monoclinic Cs3Ge2S4 (space group C2/c) by r2SCAN+rVV10 => Fermi-level DOS projected onto Ge 4s orbitals (per eV per Ge atom) 0.33, Fermi-level DOS projected onto Ge 4p orbitals (per eV per Ge atom) 0.35, Fermi-level DOS projected onto S 3p orbitals (per eV per S atom) 0.48
YAG, Na interstitial migration, garnet, +1 charge state by CCSD(T) embedded in RPA+ (remark: this method missed its lab check) => energy barrier to migration along [1 -1 1] 0.42 eV
monoclinic MoNaO6Sr3 (space group C2/c) by HSE => theoretical E_gap 1.42 eV
orthorhombic PtRu5Sc6 (space group Immm) by r²SCAN => V/N 16.4 Å3/atom
triclinic Co2GeO3 (space group P-1), at 300 K by r2SCAN+U => cubic-to-harmonic force ratio in percent at classical thermal displacements 19, four-phonon percentage of the total scattering rate of heat-carrying phonons 7, percent of lattice heat conduction due to interband phonon tunneling 7
orthorhombic BaCaO4Sn (space group Cmc21), on the lattice of BaSrSnO4 by HSE => theoretical min. direct gap 4.248 eV
NH4PO2F2 (space group Pnma) by r2SCAN+rVV10 => linear pressure coefficient of E_g 107 meV/GPa, theoretical dE_g/d ln V -2.21 eV, theoretical logarithmic volume derivative of the minimum direct bandgap -2.56 eV, bulk modulus (K) 20.7 GPa
orthorhombic La3NiPt2Sn2Zn (space group Amm2) by r²SCAN => V/N 22.6 Å3/atom